Simulation summary

We ran r²SCAN + spin-orbit coupling on MnPRh in Pnma and found that its m_orb(Rh) for M ∥ b is 0.010 Bohr magnetons, its m_orb(P) for M ∥ b is 0.001 Bohr magnetons and its orbital moment of P for a-axis magnetisation is 0.002 Bohr magnetons. When C12H10BiCl3N2 in P-1 is calculated with r²SCAN+rVV10, the 44 component of the elastic stiffness tensor in Voigt notation is 3.6 GPa, the 55 component of the elastic stiffness tensor in Voigt notation is 3.3 GPa, the 66 component of the elastic stiffness tensor in Voigt notation is 43.0 GPa, the 14 component of the elastic stiffness tensor in Voigt notation is 1.9 GPa, the 15 component of the elastic stiffness tensor in Voigt notation is 0.7 GPa and the 16 component of the elastic stiffness tensor in Voigt notation is 45.6 GPa.